orthorhombic KBi2CuS4 (#36) by GW (G₀W₀@r2SCAN) => QP weight at the VBM 0.68, renormalisation factor Z at the conduction-band minimum 0.78
orthorhombic Cu2At3 (#44) by r2SCAN+rVV10 => Fermi-level DOS including spin-orbit effects 0.50 per eV per atom
orthorhombic Na2YbMoO4(PO4) (#73) by r2SCAN meta-GGA => valence band edge splitting ΔE_v between spin channels 0.35 eV, spin splitting between the conduction band edges 3.14 eV
triclinic MgTi8O16 (#1) by r2SCAN+U => E_above_hull 56 meV/atom, mass density 4.07 g/cm^3
trigonal TaRe2S2Se4 (#156) by r2SCAN+D3(BJ) => formation energy from the elements -0.52 eV per atom
monoclinic CrNb2O6 (#15), evaluated at temperature T = 600 K by r2SCAN+U => wavenumber below which vibrational modes carry 50% of the heat current 67 cm^-1, wavenumber below which vibrational modes carry 90% of the heat current 315 cm^-1
hexagonal ScAgGa (#194) by r2SCAN meta-GGA => N(E_F) 0.59 per eV per atom
tetragonal CaZr4Zn5 (#123) by r2SCAN meta-GGA => R(450 nm) 52 %, R(550 nm) 55 %, R(633 nm) 53 %, R(650 nm) 53 %
melt-quenched amorphous Na–O–K–Ba–Al–P (4.7 at.% Na, 63.9 at.% O, 5.3 at.% K, 3.1 at.% Ba, 1.7 at.% Al and 21.3 at.% P) by r2SCAN+rVV10 (remark: a learned potential made the glass) => Cahill-Watson-Pohl minimum thermal conductivity at T = 300 K 0.76 W/m·K, glass-limit thermal conductivity from Cahill's formula for T ≫ Θ_D 0.83 W/m·K, compressional wave velocity 4.29 km s⁻¹, transverse sound velocity 2.25 km s⁻¹
orthorhombic RhPd14Pt (#38) by r2SCAN + spin-orbit coupling => spin magnetization μ₀M 0.40 T
monoclinic Sr2Cu2ZrS5 (#12), mobile holes (h⁺) by r2SCAN + spin-orbit coupling (remark: The undoped crystal's own electrons and holes change the coefficient by 10 μV/K or more up to 10¹⁸ per cm³ at 300 K, up to 10¹⁹ at 600 K and up to 10²⁰ at 900 K, and the second set's often at heavier doping and lower temperature too. Those values, of which some even have their sign reversed, hang on the gap, and on giving electrons and holes the same relaxation time. r2SCAN usually makes a gap too narrow. HSE06 gives these bands a gap of 0.91 eV) => thermoelectric power at 300 K and a carrier density of 1e+18 cm⁻³ 470 uV/K, thermoelectric power at 300 K and a carrier density of 1e+19 cm⁻³ 288 uV/K, thermoelectric power at 300 K and a carrier density of 1e+20 cm⁻³ 132 uV/K, thermoelectric power at 300 K and a carrier density of 1e+21 cm⁻³ 70 uV/K
rhombohedral Hg5Cd2Te7 (#166) by r2SCAN meta-GGA => mass density 8.881 g/cm^3, average nearest-neighbor distance ⟨d_NN⟩ 3.039 angstrom, cell parameter a 4.308 angstrom, unit cell dimension c 74.02 angstrom, average of the 6 shortest interatomic distances from the Cd site 3.037 angstrom
orthorhombic RbCa2IO6 (#58) by r2SCAN meta-GGA => conduction-band density-of-states effective mass 0.65 m0, effective conduction band density of states (300 K) 1.3e+19 cm^-3, energy separation to the next conduction band 0.36 eV, hole effective mass m_p* 9.5 m0, effective hole mass for density of states calculations 10 m0, effective DOS N_v (T = 300 K) 8.1e+20 cm^-3
monoclinic Rb2YScSe2S2 (#10) by HSE06 hybrid DFT => calculated energy band gap 2.73 eV
ABW-type LiZnAsO4·H2O by r2SCAN meta-GGA => Fröhlich coupling constant α for electrons 2.77, e⁻ polaron binding energy 155 meV, polaron effective mass m*_p (electron) 0.85 m0, hole–LO-phonon Fröhlich coupling α_h 10.6, mean polar LO phonon energy 54 meV
triclinic BiMnVO5 (#2) by r2SCAN+U => energy separation to the next valence band of the same spin 0.20 eV